Computed values

AgCuInSc [F-43m, cubic], +2% biaxial strain in the (001) plane by r²SCAN -> lowest optical phonon frequency at Γ (imaginary shown as negative) 99.24 cm⁻¹
Ni2ZnZr [P4/mmm, tetragonal] by SevenNet-l3i5 (machine-learned potential) -> lowest optical phonon frequency at Γ (imaginary shown as negative) 117.5 cm⁻¹
ClGaS [P21/m, monoclinic], on the lattice of AlSCl by rVV10 -> lowest optical phonon frequency at Γ (imaginary shown as negative) 64.90 cm⁻¹
NiPtTi6 [Pm-3, cubic] by PET-OMat-S (machine-learned potential) -> lowest optical phonon frequency at Γ (imaginary shown as negative) 136.5 cm⁻¹
CdAl2 [Fm-3m] by GGA-PBEsol -> lowest optical phonon frequency at Γ (imaginary shown as negative) 201.5 cm⁻¹
Hg3Se7Zn4 [R3, rhombohedral], on the lattice of Cd3Zn4Se7 by PET-OMat-S (machine-learned potential) -> lowest optical phonon frequency at Γ (imaginary shown as negative) 29.49 cm⁻¹
AsIn4N2Sb [P3m1, trigonal] by MACE-MPA-0 (machine-learned potential) -> lowest optical phonon frequency at Γ (imaginary shown as negative) 19.66 cm⁻¹
Li3O4Sb [P-43n, cubic] by MACE-MPA-0 (machine-learned potential) -> lowest optical phonon frequency at Γ (imaginary shown as negative) 102.5 cm⁻¹
scheelite O4TmV by PET-OMat-S (machine-learned potential) -> lowest optical phonon frequency at Γ (imaginary shown as negative) 107.6 cm⁻¹
gamma′-Co3Ti, -3.6% biaxial strain in the (111) plane by GGA-PBEsol (remark: doubtful: the cells may be in different spin or electronic states, so their differences needn't come from the stated change) -> lowest optical phonon frequency at Γ (imaginary shown as negative) 202.6 cm⁻¹
Cs4F5Tl [I4, tetragonal] by GGA-PBEsol -> lowest optical phonon frequency at Γ (imaginary shown as negative) 29.96 cm⁻¹, average ε_∞ 2.688, polarization-averaged long-wavelength refractive index 1.639, refractive index difference n_e − n_o 0.000
HfNb3 [P4/mmm, tetragonal] by PET-OMAD-S (machine-learned potential) -> lowest optical phonon frequency at Γ (imaginary shown as negative) 85.87 cm⁻¹